DFT results

FeInF<sub>6</sub> in R-3m, No. 166 was studied in HISS (remark: not the ground state), where its unit cell volume (hexagonal axes, Z = 3) equals 261.2 Å³.